Computed values

compound; space group; method; result
CaFe₂O₄; Cmcm; r²SCAN+U; valence-band separation Ev1 − Ev2 within the VBM spin channel 0.00 eV
CsTlNiBr₄; P2₁/m; r²SCAN+U+rVV10; valence-band separation Ev1 − Ev2 within the VBM spin channel 0.15 eV
Sr₃YCrO₆; R3̄c; r²SCAN+U; valence-band separation Ev1 − Ev2 within the VBM spin channel 0.00 eV
Rb₂Li₂PuSe₄; C2/m; r²SCAN+rVV10; valence-band separation Ev1 − Ev2 within the VBM spin channel 0.12 eV
Rb₃WF₈; Cmc2₁; r²SCAN+U; "valence-band separation Ev1 − Ev2 within the VBM spin channel 0.00 eV; absolute energy difference between the majority- and minority-spin VBMs 1.18 eV"
Yb₂Te₄SO₁₄; P1̄; r2SCAN; valence-band separation Ev1 − Ev2 within the VBM spin channel 0.03 eV
SrCrOsO₆; P312; r2SCAN; valence-band separation Ev1 − Ev2 within the VBM spin channel 0.11 eV
Cm₂S₃; Pnma; r2SCAN; valence-band separation Ev1 − Ev2 within the VBM spin channel 0.17 eV